First-principles data

DD-RSH-CAM gives Li on Mg's site in MgBeO2 (Pna21) (remark: further charges may be stable) a transition level above valence band (0/-1) of 2.72 eV and a transition level below conduction band (0/-1) of 5.97 eV. HSE06 predicts that Al on Li's site in Li5AlO4 (Pbca) (site 8c at 0.1 0.14 0.13) (remark: further charges may be stable) has a transition level above valence band (+2/+1) of 5.04 eV, a transition level below conduction band (+2/+1) of 1.58 eV, a transition level above valence band (+1/0) of 5.50 eV and a transition level below conduction band (+1/0) of 1.13 eV. PBE0 gives Hf on Si's site next to Mg on Si's site in α-quartz SiO2 (P3221) (remark: the host may rearrange around Hf_Si–Mg_Si(0)) a transition level above valence band (0/-1) of 3.97 eV. HSE06 predicts that Sr on Ag's site in Ag2Ta4O11 (R-3c) (remark: further charges may be stable) has a transition level above valence band (+1/0) of 4.13 eV and a transition level below conduction band (+1/0) of 0.00 eV. r²SCAN+rVV10 with HSE06 band edges gives Si on a lattice site (Si_P) in fibrous red P (P-1) (site 2i at 0.08 0.42 0.07) a transition level above valence band (+1/0) of 0.82 eV, a transition level below conduction band (+1/0) of 1.52 eV, a transition level above valence band (0/-1) of 1.26 eV and a transition level below conduction band (0/-1) of 1.08 eV. DD-RSH-CAM gives interstitial N in Li3AlN2 (Ia-3) a transition level above valence band (+2/+1) of 0.82 eV, a transition level below conduction band (+2/+1) of 4.34 eV, a transition level above valence band (+1/0) of 2.22 eV, a transition level below conduction band (+1/0) of 2.94 eV, a transition level above valence band (0/-1) of 3.43 eV and a transition level below conduction band (0/-1) of 1.73 eV. r²SCAN+rVV10 with HSE06 band edges gives a Sb substitutional on Se (Sb_Se) in TeSe5 (C2) (site 2b at 0 0.95 0.5) a transition level above valence band (0/-1) of 0.02 eV and a transition level below conduction band (0/-1) of 1.36 eV. HSE06 predicts that a Sb-site vacancy (V_Sb) in ordered Ba1.5Sr1.5SbN (P63/mmc) (site 2a at 0 0 0) (remark: further charges may be stable) has a transition level above valence band (+2/+1) of 0.61 eV, a transition level below conduction band (+2/+1) of 0.73 eV, a transition level above valence band (+1/0) of 1.34 eV and a transition level below conduction band (+1/0) of 0.00 eV. r²SCAN with HSE06 band edges gives a La interstitial (La_i) in La2SiO5 (P21/c) a transition level above valence band (+3/+2) of 4.38 eV, a transition level below conduction band (+3/+2) of 1.86 eV, a transition level above valence band (+2/+1) of 4.60 eV, a transition level below conduction band (+2/+1) of 1.63 eV, a transition level above valence band (+1/0) of 5.14 eV and a transition level below conduction band (+1/0) of 1.09 eV. r²SCAN+rVV10 with HSE06 band edges predicts that a N substitutional on Se (N_Se) in 2H-MoSe2 (P63/mmc) (remark: The perfect crystal gains by a distortion that a defect or a carrier set off in another calculation, so it is probably unstable at 0 K, and these numbers are for the undistorted form) has a transition level above valence band (0/-1) of 0.39 eV and a transition level below conduction band (0/-1) of 1.08 eV. r2SCAN gives a Ge–F defect pair (Ge_Si–F_i) in diamond cubic Si (Fd-3m) a transition level above valence band (+1/-1) of 0.51 eV. DD-RSH-CAM gives H at an interstitial site (H_i) in Sc6WO12 (R-3) a transition level above valence band (+1/0) of 4.23 eV, a transition level below conduction band (+1/0) of 1.43 eV, a transition level above valence band (0/-1) of 4.89 eV and a transition level below conduction band (0/-1) of 0.77 eV. r²SCAN+rVV10 with HSE06 band edges predicts that In on Cd's site in Ag2CdSnSe3S (Cm) has a transition level above valence band (+1/0) of 0.81 eV and a transition level below conduction band (+1/0) of 0.01 eV. HSE06 gives a Mg–vacancy defect pair (Mg_Al–V_Al) in α-Al2O3 (remark: Mg_Al–v_Al(+2) can rearrange into a lower defect; the host may rearrange around Mg_Al–v_Al(+2); Mg_Al–v_Al(+1) can rearrange into a lower defect; the host may rearrange around Mg_Al–v_Al(+1); Mg_Al–v_Al can rearrange into a lower defect) a transition level above valence band (+2/+1) of 0.52 eV and a transition level below conduction band (+2/+1) of 7.59 eV. HSE06 gives an Y substitutional on Sr (Y_Sr) in Sr(NO3)2 (Pa-3) a transition level above valence band (+1/0) of 4.21 eV, a transition level below conduction band (+1/0) of 1.67 eV, a transition level above valence band (0/-1) of 5.09 eV and a transition level below conduction band (0/-1) of 0.79 eV. PBE0 gives Sr on Hf's site next to Y on Hf's site in HfO2 (Pca21) a transition level above valence band (0/-1) of 1.28 eV and a transition level above valence band (-1/-3) of 1.82 eV.